Simulation summary

- Hf4CoC2 in Cmcm: r2SCAN meta-GGA magnetic moment 0.00 Bohr magnetons per atom
- Y9ScB14O3 in P3m1: r2SCAN meta-GGA magnetic moment 0.00 Bohr magnetons per atom
- GaO(OH) in R3m: r2SCAN meta-GGA magnetic moment 0.00 Bohr magnetons per atom
- TiRuO4 in I41md: r2SCAN meta-GGA magnetic moment 0.00 Bohr magnetons per atom
- Co2Pd6Cu in P-6m2: r2SCAN meta-GGA magnetic moment 0.00 Bohr magnetons per atom
- Mo13Cr3 in Amm2: r2SCAN meta-GGA magnetic moment 0.01 Bohr magnetons per atom
- BaSnSeS in P21/c: r2SCAN+rVV10 magnetic moment 0.00 Bohr magnetons per atom
- Bi4SbSi5O18 in Pm: HSE06 hybrid DFT (remark: the magnetic order is undecided) magnetic moment 0.04 Bohr magnetons per atom
- AgPtF6 in C2/c: r2SCAN meta-GGA magnetic moment 0.00 Bohr magnetons per atom
- AgPd2AuF8 in P-1: r2SCAN+rVV10 magnetic moment 0.00 Bohr magnetons per atom
- Nb2V10Au3Hg in Fmm2: r2SCAN meta-GGA (remark: the magnetic order is undecided) magnetic moment 0.00 Bohr magnetons per atom
- SrIr2O6 in P-31m, +1.8% shear strain between [11-20] and [1-100]: HSE06 hybrid DFT magnetic moment 0.00 Bohr magnetons per atom
- SnS in P63mc: r2SCAN+rVV10 magnetic moment 0.00 Bohr magnetons per atom
- LiAl3P2S2 in P-4m2: r2SCAN meta-GGA magnetic moment 0.00 Bohr magnetons per atom
- CaInVF6 in P312: BLYP magnetic moment 0.22 Bohr magnetons per atom
- PaIBr in C2/m: r2SCAN+rVV10 magnetic moment 0.00 Bohr magnetons per atom
- Na4MnSn3S8 in R-3m: r2SCAN meta-GGA magnetic moment 0.00 Bohr magnetons per atom
- CeHf7O16 in P-1: r2SCAN meta-GGA magnetic moment 0.00 Bohr magnetons per atom
- Sc9ZrIn2 in P4/mmm: r2SCAN meta-GGA magnetic moment 0.00 Bohr magnetons per atom
- IrCo2Ni8 in C2/m, -2% uniaxial strain along [010]: r2SCAN meta-GGA magnetic moment 0.93 Bohr magnetons per atom
- FrCrBr3 in C2/m: r2SCAN+U+rVV10 magnetic moment 0.00 Bohr magnetons per atom
- Ba2BiPuO6 in C2/m: r2SCAN+U magnetic moment 0.00 Bohr magnetons per atom
- LuBi3O6 in R-3: r2SCAN meta-GGA magnetic moment 0.00 Bohr magnetons per atom
- NbCoNiAl in F-43m: HSE06 hybrid DFT magnetic moment 0.62 Bohr magnetons per atom